AgZn2GaSe4 in I-42m, temperature: 300, mass of: Ag, mass: 63.5 by Boltzmann equation in r²SCAN, with Ag's mass set to 63.5 → Tr(κph)/3 at T = 300 K from the phonon Boltzmann equation at the r2SCAN level, with one atomic species assigned a different mass 3.96 W m⁻¹ K⁻¹, lattice thermal conductivity along the most conductive direction at 300 K (BTE, r2SCAN, atomic mass of one element changed) 4.03 W m⁻¹ K⁻¹, κ_lat along the lowest-conductivity axis (T = 300 K, BTE, r²SCAN, mass of one atomic species changed) 3.82 W m⁻¹ K⁻¹, lattice thermal conductivity anisotropy κ_max/κ_min at 300 K with one element's mass changed (BTE, r2SCAN) 1.05, κ_lat (avg., isotopically pure, 300 K, r2SCAN-BTE, mass of one element modified) 4.00 W m⁻¹ K⁻¹, average phonon linewidth-to-frequency ratio at 300 K from the r2SCAN Boltzmann transport equation with the mass of one element modified 1.95 %